Simulation summary

At the DFT-r2SCAN level, TaRh5In4 [P4/mmm] shows an energy above the convex hull of 29 meV/atom, a cohesive energy per atom of 4.98 eV atom⁻¹, a density of states at the Fermi level of 0.50 per eV per atom, a band-structure Sommerfeld coefficient γ_band of 11.9 mJ/(mol K²), a volumetric mass density of 11.72 g/cm³ and an E_form (SOC) of -0.511 eV atom⁻¹.